Simulation summary

Within PBE, C (space group Fd-3m) (+0.8% biaxial strain in the (001) plane) is found to have a mean electron effective mass of 0.40 m_e. Experiment gives unstrained C (diamond, Fd-3m) an electron mass of 0.386 m_e (single crystal, conductivity, time-resolved cyclotron resonance). Within WC, rhombohedral AlBN2 (space group #160) (+1% biaxial strain in the (0001) plane) is found to have a mean electron effective mass of 0.41 m_e. Within PBE, rock-salt strontium selenide (space group #225) is found to have a mean electron effective mass of 0.40 m_e. zinc-blende BP (space group F-43m) was studied in r²SCAN+D4, where its mean electron effective mass equals 0.30 m_e. When it is measured, the electron mass is 0.67 m_e (zincblende, 300 K).